DFT results

Zr-V-Co compound Zr2V2Co15 (R-3m, #166); r2SCAN with spin–orbit coupling; local orbital moment on Zr for spin quantisation along the c axis: -0.020 Bohr magnetons
MnRuIrAl (F-43m); r2SCAN with spin–orbit coupling; Ir orbital moment for magnetization along [1 −1 1]: -0.021 Bohr magnetons; Mn orbital moment for magnetization along [110]: 0.054 Bohr magnetons; Ru orbital moment for magnetization along [110]: -0.023 Bohr magnetons
Y-Zr-Fe compound Y2ZrFe9 (R-3m, #166); r2SCAN with spin–orbit coupling; local orbital moment on Y for spin quantisation along the c axis: -0.005 Bohr magnetons
potassium nickel vanadium selenide (K2NiVSe4) (Fddd, #70); r2SCAN with spin–orbit coupling; μ_orb of Ni (spins ∥ b): 0.040 Bohr magnetons; μ_orb of V (spins ∥ b): 0.004 Bohr magnetons; m_orb(Ni) for M ∥ a: 0.038 Bohr magnetons; m_orb(V) for M ∥ a: -0.011 Bohr magnetons
Fe-Co-Ir-Al compound FeCoIrAl (F-43m, #216); r2SCAN with spin–orbit coupling; m_orb(Fe) for M ∥ a: 0.070 Bohr magnetons; m_orb(Co) for M ∥ a: 0.020 Bohr magnetons; m_orb(Ir) for M ∥ a: 0.032 Bohr magnetons
V-Ir-Pt compound VIrPt2 (Ama2, #40); r2SCAN with spin–orbit coupling; m_orb(V) for M ∥ a: 0.018 Bohr magnetons; local orbital moment on V for spin quantisation along the c axis: 0.032 Bohr magnetons
niobium iron boride (Nb2FeB2) (P4/mbm, #127); r2SCAN with spin–orbit coupling; local orbital moment on Fe for spin quantisation along the c axis: 0.044 Bohr magnetons; m_orb(Fe) for M ∥ a: 0.048 Bohr magnetons
nickel gold selenide (NiAuSe2) (P6_3/mmc, #194); r2SCAN with spin–orbit coupling; local orbital moment on Ni for spin quantisation along the c axis: 0.044 Bohr magnetons; m_orb(Ni) for M ∥ a: 0.045 Bohr magnetons
Ni-Pd-Pt compound NiPd2Pt (P4/mmm, #123); r2SCAN with spin–orbit coupling; local orbital moment on Ni for spin quantisation along the c axis: 0.079 Bohr magnetons; m_orb(Ni) for M ∥ a: 0.077 Bohr magnetons